| Compound | Symmetry | Theory | Isochoric heat capacity (50 K) [J/(mol K)] | Isochoric heat capacity (100 K) [J/(mol K)] | Isochoric heat capacity (200 K) [J/(mol K)] | Isochoric heat capacity (298 K) [J/(mol K)] | Isochoric heat capacity (600 K) [J/(mol K)] | Isochoric heat capacity (1000 K) [J/(mol K)] | measured |
|---|---|---|---|---|---|---|---|---|---|
| TaGaSr<sub>2</sub>O<sub>6</sub> | I4/m, no. 87 | r2SCAN meta-GGA | 37 | 96 | 166 | 199 | 234 | 243 | - |
| Cr<sub>2</sub>Ba<sub>2</sub>CsF<sub>11</sub> | I4/mmm, no. 139 | r2SCAN+U | 99 | 192 | 296 | 342 | 382 | 394 | - |
| alpha-OsP4 | P21/c | r2SCAN meta-GGA | 10.5 | 37.0 | 80.0 | 100.0 | 117.5 | 122.0 | - |
| Cr<sub>2</sub>Li<sub>3</sub>Na<sub>3</sub>F<sub>12</sub> | Ia-3d, no. 230 | r2SCAN+U | 64 | 184 | 334 | 406 | 472 | 488 | - |
| MgAs2O6 | P-31m | r2SCAN meta-GGA | 9.9 | 41.4 | 106.2 | 150.3 | 200.7 | 215.1 | - |
| ZnMnAl4Se8 | C2 | r2SCAN meta-GGA | 104 | 200 | 288 | 318 | 340 | 346 | - |
| Nb | Im-3m | r2SCAN meta-GGA | 8.2 | 17.7 | 22.8 | 23.9 | 24.7 | 24.9 | heat capacity = 24.5 J/(mol K) (298 K) |
| BeCu<sub>2</sub>SiS<sub>4</sub> | I-42m, no. 121 | r2SCAN meta-GGA | 34.4 | 80.0 | 140.8 | 167.2 | 190.4 | 196.0 | - |
| PdF2-type MgF<sub>2</sub> | - | r2SCAN meta-GGA | 4.8 | 21.3 | 48.6 | 60.6 | 70.8 | 73.2 | MgF2 (P42/mnm): heat capacity = 61.6 J/(mol K) (298 K) |
| Sr5Al9 | R-3m | r2SCAN meta-GGA | 94 | 218 | 305 | 328 | 343 | 347 | - |
| delafossite FeAgO<sub>2</sub> | R-3m, no. 166 | r2SCAN+U | 17.2 | 37.6 | 66.4 | 80.8 | 94.4 | 97.6 | - |
| brushite (CaHPO<sub>4</sub>·2H<sub>2</sub>O) | - | r2SCAN+rVV10 | 25 | 72 | 133 | 173 | 235 | 269 | heat capacity = 197.07 J/(mol K) for CaHPO4(H2O)2 (single crystal, 298 K) |
| TiS<sub>2</sub>O<sub>8</sub> | R3, no. 146 | r2SCAN meta-GGA | 32 | 75 | 134 | 174 | 233 | 257 | - |
| CuSr<sub>2</sub>O<sub>2</sub>I<sub>2</sub> | I4/mmm, no. 139 | r2SCAN+rVV10 | 56.0 | 105.7 | 146.3 | 160.3 | 170.8 | 172.9 | - |
| AlCo<sub>2</sub>Si<sub>2</sub> | P-3m1, no. 164 | r2SCAN meta-GGA | 8.5 | 42.5 | 88.0 | 105.5 | 119.5 | 123.0 | - |
| Sr4N2HBr | R-3m | r2SCAN meta-GGA | 54.4 | 109.6 | 155.2 | 174.4 | 192.0 | 196.8 | - |
| Cu<sub>3</sub>TeS<sub>3</sub>Cl | R3m, no. 160 | r2SCAN meta-GGA | 70.4 | 125.6 | 172.0 | 185.6 | 196.0 | 198.4 | - |
| In<sub>2</sub>SeS<sub>2</sub> | I4<sub>1</sub>md, no. 109 | r2SCAN+rVV10 | 45.0 | 75.5 | 106.0 | 115.5 | 122.0 | 124.0 | - |
| defect chalcopyrite Al<sub>2</sub>HgTe<sub>4</sub> | - | r2SCAN+rVV10 | 79.1 | 121.1 | 154.0 | 164.5 | 172.2 | 173.6 | - |
| ThSm<sub>2</sub>S<sub>5</sub> | Pnma, no. 62 | r2SCAN meta-GGA | 55.2 | 118.4 | 170.4 | 184.8 | 196.0 | 198.4 | - |
| Ti<sub>2</sub>CaO<sub>4</sub> | Cmcm, no. 63 | r2SCAN+U | 9.1 | 43.4 | 104.3 | 135.1 | 163.1 | 170.1 | - |
| Li<sub>12</sub>Na<sub>3</sub>RbSi<sub>4</sub>O<sub>16</sub> | I4/m, no. 87 | r2SCAN meta-GGA | 68 | 220 | 472 | 626 | 806 | 860 | - |
| AgYS<sub>2</sub> | P3m1, no. 156 | r2SCAN meta-GGA | 34.4 | 62.4 | 86.4 | 93.2 | 98.0 | 99.2 | - |
| Y<sub>5</sub>Ge<sub>4</sub> | Cmce, no. 64 | r2SCAN meta-GGA | 77.4 | 162.9 | 206.1 | 216.0 | 222.3 | 224.1 | - |